Computed values

1. germanium ditelluride (GeTe2) (P-3m1): SCAN+rVV10 unit cell volume 80.11 Å³, number of formula units Z 1, volume per atom 26.70 Å³
2. KGdF4 (Pnma): DFT (r2SCAN) conventional cell volume (Z = 4) 344.6 Å³
3. anatase-type tin dioxide: DFT (PBE) unit cell volume (Z = 4) 169.6 Å³
4. LiTlNbF6 (P-31c): DFT (r2SCAN) cell volume 302.2 Å³, number of formula units Z 2
5. Pb2CaMoO6 (C2/m): SevenNet-0+D3(BJ) (machine-learned potential) cell volume V 288.9 Å³, number of atoms in the cell 20
6. Au4Si (I-42m): DFT (PBEsol) cell volume V (10 atoms) 175.7 Å³, volume per atom 17.57 Å³
7. C4H15B11Br6Sn (P-1): r2SCAN+D3(BJ) volume of the conventional unit cell (Z = 2) 997.6 Å³
8. Sc3RhZn2 (Cmmm): DFT (r2SCAN) conventional cell volume 213.5 Å³, number of atoms in the cell 12
9. tetragonal strontium titanate (I4/mcm): DFT (PBEsol) cell volume V (20 atoms) 235.1 Å³
10. Cs2LiMoF6 (Fm-3m): DFT (PBEsol) unit-cell volume (40 atoms) 630.6 Å³, volume per atom 15.76 Å³
11. C7H15N3O6 (P1): r2SCAN+rVV10 unit cell volume (31 atoms) 251.1 Å³
12. europium phosphate (EuPO4) (P2_1/c): DFT-LDA volume of the conventional unit cell (Z = 4) 273.1 Å³
13. K3NaPt2As4 (Pc): r2SCAN+rVV10 volume of the conventional unit cell 444.6 Å³, number of atoms in the cell 20
14. KLi2F3 (I4/mmm): MS1 unit cell volume 138.7 Å³, number of atoms in the cell 12, volume per atom 11.56 Å³
15. beta-platinum dioxide: SevenNet-l3i5 (machine-learned potential) cell volume 67.16 Å³, number of atoms in the cell 6, volume per atom 11.19 Å³
16. LaB2O4Br (P-1): AM05 unit cell volume 224.1 Å³, number of atoms in the cell 16, volume per atom 14.01 Å³
17. phenacite-type germanium nitride: LAK unit cell volume 177.8 Å³, number of atoms in the cell 14, volume per atom 12.70 Å³
18. Cd3Zn2Se3Te2 (Cm): Stillinger-Weber (force field) volume of the conventional unit cell 558.2 Å³, number of formula units Z 2, volume per atom 27.91 Å³
19. BaAg2AlS4 (I-42m): DFT (r2SCAN) volume of the unit cell 366.7 Å³, number of formula units Z 2
20. potassium hexachloroniobate(V) (KNbCl6) (P-6c2): r2SCAN+rVV10 unit cell volume (Z = 2) 482.6 Å³
21. Pt2PdCu3 (P4/mmm): DFT (PBEsol) volume of the unit cell 79.11 Å³, number of atoms in the cell 6, volume per atom 13.18 Å³
22. Rh6In3Sn2B2 (P-62m): DFT (r2SCAN) unit cell volume (Z = 1) 209.8 Å³
23. VCr2SiC4 (P3m1): DFT (PBEsol) cell volume V 82.04 Å³, number of formula units Z 1
24. Fr6BaF8 (Fm-3m): DFT (r2SCAN) volume of the conventional unit cell 1849 Å³, number of atoms in the cell 60
25. Co2Ru4Ni6Cu3 (C2/m): PET-OMat-S (machine-learned potential) unit-cell volume 355.1 Å³, number of formula units Z 2
26. LaBiSnS5 (Pbam): r2SCAN+rVV10 unit cell volume 747.5 Å³, number of formula units Z 4
27. SrSnS2 (Cm): DFT (r2SCAN) cell volume V (Z = 2) 214.9 Å³, volume per atom 26.87 Å³
28. Cd2ZnWO6 (P2_1/c): DFT (PBEsol) unit cell volume 229.5 Å³, number of formula units Z 2, volume per atom 11.47 Å³
29. Sm4EuNi3C (Cmcm): DFT (r2SCAN) cell volume V (36 atoms) 801.0 Å³
30. Ag5(BF4)2F4 (P-1): DFT (r2SCAN) volume of the unit cell 249.1 Å³, number of formula units Z 1, volume per atom 13.11 Å³
31. Sr2AgIn3Al4 (P-4m2): DFT (r2SCAN) unit cell volume (Z = 1) 242.3 Å³
32. La16Mn2Al11 (P-62m): DFT (PBE) volume of the conventional unit cell 808.8 Å³, number of formula units Z 1